Computed values

We ran PBEsol on NbTa4Mo [P-1] and found that its cell volume is 103.3 Å³ and its number of formula units Z is 1.

We ran HISS on LaMo2SiGeC [P4mm, No. 99] and found that its unit cell volume (6 atoms) is 97.93 Å³ and its volume per atom is 16.32 Å³.

We ran HSE06 on Hf3AlAs [Cmcm, No. 63] and found that its cell volume is 418.3 Å³, its number of formula units Z is 4 and its volume per atom is 20.92 Å³.

We ran PBE+D3 on Ni2NbSn [Fm-3m, No. 225] and found that its volume of the unit cell (Z = 4) is 230.2 Å³ and its volume per atom is 14.39 Å³.